Calculated properties

We ran r²SCAN+U+rVV10 on molybdenum tribromide (space group P6$_3$/mcm) (600 K) and found that its percentage ratio of third-order to harmonic forces under classical thermal sampling is 27, its four-phonon scattering as a percentage of all scattering of heat-carrying phonons is 41 and its wave-like tunneling share of κ$_L$ in percent is 4.
We ran r²SCAN on BaCoN3 (space group C2/m) (at 300 K) and found that its percentage ratio of third-order to harmonic forces under classical thermal sampling is 18.
We ran r²SCAN on copper chromium diselenide (space group R3m) (300 K) and found that its percentage ratio of third-order to harmonic forces under classical thermal sampling is 21, its four-phonon scattering as a percentage of all scattering of heat-carrying phonons is 12 and its wave-like tunneling share of κ$_L$ in percent is 5.
We ran r²SCAN on Cu2ZnSiTe2S2 (space group Fmm2) (at 300 K) and found that its percentage ratio of third-order to harmonic forces under classical thermal sampling is 21, its four-phonon scattering as a percentage of all scattering of heat-carrying phonons is 15 and its wave-like tunneling share of κ$_L$ in percent is 2.
We ran r²SCAN on KZn4Sb3O12 (space group R3) (300 K) and found that its percentage ratio of third-order to harmonic forces under classical thermal sampling is 15, its four-phonon scattering as a percentage of all scattering of heat-carrying phonons is 6 and its wave-like tunneling share of κ$_L$ in percent is 6.
When TlCuHfS$_3$ (space group Cmcm) (300 K) is calculated with r²SCAN, the percentage ratio of third-order to harmonic forces under classical thermal sampling is 21, the four-phonon scattering as a percentage of all scattering of heat-carrying phonons is 22 and the wave-like tunneling share of κ$_L$ in percent is 12.
When Co (space group P4132) (at 300 K) is calculated with r²SCAN, the percentage ratio of third-order to harmonic forces under classical thermal sampling is 16, the four-phonon scattering as a percentage of all scattering of heat-carrying phonons is 26 and the wave-like tunneling share of κ$_L$ in percent is 51.
When Na2HPO4 (space group P21/c) (at 300 K) is calculated with r²SCAN, the percentage ratio of third-order to harmonic forces under classical thermal sampling is 15, the four-phonon scattering as a percentage of all scattering of heat-carrying phonons is 25 and the wave-like tunneling share of κ$_L$ in percent is 39.
When AgMgP$_2$O$_7$ (space group C2) (300 K) is calculated with r²SCAN, the percentage ratio of third-order to harmonic forces under classical thermal sampling is 13, the four-phonon scattering as a percentage of all scattering of heat-carrying phonons is 18 and the wave-like tunneling share of κ$_L$ in percent is 10.
When MgCd$_3$O$_4$ (space group P-43m) (300 K) is calculated with r²SCAN, the percentage ratio of third-order to harmonic forces under classical thermal sampling is 23, the four-phonon scattering as a percentage of all scattering of heat-carrying phonons is 13 and the wave-like tunneling share of κ$_L$ in percent is 2.
We ran r²SCAN+rVV10 on BeGeSb2 (space group I-42d) (at 300 K) and found that its percentage ratio of third-order to harmonic forces under classical thermal sampling is 16, its four-phonon scattering as a percentage of all scattering of heat-carrying phonons is 10 and its wave-like tunneling share of κ$_L$ in percent is 0.00.
When Ba$_3$Sc$_2$TeO$_9$ (space group P6$_3$mc) (600 K) is calculated with r²SCAN, the percentage ratio of third-order to harmonic forces under classical thermal sampling is 21, the four-phonon scattering as a percentage of all scattering of heat-carrying phonons is 25 and the wave-like tunneling share of κ$_L$ in percent is 48.
We ran r²SCAN on Sr$_2$LaIrO$_6$ (space group R-3) (300 K) and found that its percentage ratio of third-order to harmonic forces under classical thermal sampling is 16, its four-phonon scattering as a percentage of all scattering of heat-carrying phonons is 17 and its wave-like tunneling share of κ$_L$ in percent is 20.
We ran r²SCAN on delta-gadolinium pyrosilicate (space group Pnma) (300 K) and found that its percentage ratio of third-order to harmonic forces under classical thermal sampling is 14, its four-phonon scattering as a percentage of all scattering of heat-carrying phonons is 4 and its wave-like tunneling share of κ$_L$ in percent is 7.
When V3S (space group I-42m) (at 600 K) is calculated with r²SCAN, the percentage ratio of third-order to harmonic forces under classical thermal sampling is 21, the four-phonon scattering as a percentage of all scattering of heat-carrying phonons is 6 and the wave-like tunneling share of κ$_L$ in percent is 9.
We ran r²SCAN on Mg$_2$ZnO$_3$ (space group Cmc2$_1$) (600 K) and found that its percentage ratio of third-order to harmonic forces under classical thermal sampling is 27, its four-phonon scattering as a percentage of all scattering of heat-carrying phonons is 10 and its wave-like tunneling share of κ$_L$ in percent is 3.